Simulation summary

V (space group Im3̄m, No. 229), spin-paired calculation; r²SCAN; mass density 6.38 g/cm³; cohesion energy 4.67 eV atom⁻¹; D(EF) 1.67 per eV per atom [measured: V (bcc, Im-3m): density = 6.1 g/cm³, cohesive energy = 502 kJ/mol (enthalpy of atomization)]
Ba₂CaRuSb₃ (space group P1̄, No. 2); r²SCAN; mass density 5.56 g/cm³; energy relative to competing phases 118 meV atom⁻¹; cohesion energy 3.78 eV atom⁻¹; D(EF) 0.37 per eV per atom
Mn₁₃Si₂ (space group P1̄, No. 2); r²SCAN; mass density 6.50 g/cm³; energy relative to competing phases 80 meV atom⁻¹; cohesion energy 3.49 eV atom⁻¹; D(EF) 0.64 per eV per atom
Sc₂TiO₅ (space group Cmc2₁, No. 36); r²SCAN; mass density 3.62 g/cm³; cohesion energy 7.03 eV atom⁻¹
LaCu₇O₁₂ (space group Im3̄, No. 204); r2SCAN+U; mass density 6.62 g/cm³; energy relative to competing phases 83 meV atom⁻¹
Ca₂VN₃ (space group C2/c, No. 15); r²SCAN; mass density 3.43 g/cm³; energy relative to competing phases -144 meV atom⁻¹; cohesion energy 5.28 eV atom⁻¹
CsNa₂OCl (space group P4/mbm, No. 127); GGA-PBEsol; mass density 3.019 g/cm³; nearest-neighbor distance averaged over all atoms 2.636 angstrom; lattice parameter along the a axis 6.561 angstrom; unit-cell parameter c 5.886 angstrom; ⟨d⟩ from the Na site to its 2 NNs 2.320 angstrom
TiWN₃ (space group Cm, No. 8); r²SCAN; mass density 9.32 g/cm³; cohesion energy 6.43 eV atom⁻¹; D(EF) 0.12 per eV per atom
TaV2C2 (space group R-3m); LDA; mass density 9.57 g/cm³; energy relative to competing phases 67 meV atom⁻¹; D(EF) 0.50 per eV per atom
La₅Zn₂O₂ (space group Ima2, No. 46); r2SCAN+rVV10; mass density 6.09 g/cm³; energy relative to competing phases 74 meV atom⁻¹; cohesion energy 4.82 eV atom⁻¹; D(EF) 0.54 per eV per atom
C10H8Br2Cl2Bi2Pt (space group P-1); r2SCAN+D3(BJ); mass density 4.335 g/cm³; nearest-neighbor distance averaged over all atoms 1.410 angstrom; lattice parameter along the a axis 4.229 angstrom; lattice parameter b 8.921 angstrom; unit-cell parameter c 10.18 angstrom; ⟨d⟩ from the Bi site to its 2 NNs 2.195 angstrom
MgGeSe2 (space group R-3m); GGA-PBEsol; mass density 4.979 g/cm³; nearest-neighbor distance averaged over all atoms 2.756 angstrom; lattice parameter along the a axis 3.926 angstrom; unit-cell parameter c 19.11 angstrom; ⟨d⟩ from the Se site to its 6 NNs 2.770 angstrom